When VPtPd6 (P4/mmm) is calculated with PBEsol, the unit cell volume (8 atoms) is 114.7 Å³.
When SrBeAsF (P4/nmm) is calculated with r2SCAN, the unit cell volume is 138.6 Å³, the number of atoms in the cell is 8 and the volume per atom is 17.33 Å³.
We ran HSE06 on ScZrSi2As2 (P4mm) and found that its unit cell volume is 108.5 Å³, its number of atoms in the cell is 6 and its volume per atom is 18.08 Å³.
When ordered Al0.5In0.5P0.25As0.25Sb0.5 (Cm) is calculated with HSE06, the unit cell volume (16 atoms) is 447.0 Å³ and the volume per atom is 27.94 Å³.
We ran HSE06 on KAuTe (F-43m) and found that its unit cell volume (12 atoms) is 355.9 Å³.
When V3Co5 (Cmmm) is calculated with r2SCAN, the unit cell volume is 183.4 Å³, the number of formula units Z is 2 and the volume per atom is 11.46 Å³.
We ran PBEsol on Pt5Li4 (I4/mmm) and found that its unit cell volume is 254.7 Å³ and its number of formula units Z is 2.
When TiPt3Au2 (Cmmm) is calculated with HISS+SOC, the unit cell volume is 187.0 Å³, the number of atoms in the cell is 12 and the volume per atom is 15.58 Å³.
We ran r2SCAN+U on AgMnCl3 (R-3) and found that its unit cell volume (hexagonal axes) is 685.5 Å³, its number of atoms in the cell is 30 and its volume per atom is 22.85 Å³.
When W2IrRh5 (Amm2) is calculated with HSE12s, the unit cell volume is 220.2 Å³, the number of formula units Z is 2 and the volume per atom is 13.76 Å³.
When CuMg5Sn11TaO30 (Cm) is calculated with HSE06, the unit cell volume (96 atoms) is 1246 Å³ and the volume per atom is 12.98 Å³.
We ran SevenNet-0 (machine-learned potential) on KSbF4 (C2) and found that its unit cell volume (12 atoms) is 229.0 Å³.